DFT results

According to revPBE, MgY (space group P6̄m2, no. 187) has a unit cell volume (6 atoms) of 176.1 Å³ and a volume per atom of 29.35 Å³.

According to PBEsol, Hf₃Zr₂Co₂ (space group C2/m, no. 12) has a unit cell volume of 256.5 Å³ and a number of atoms in the cell of 14.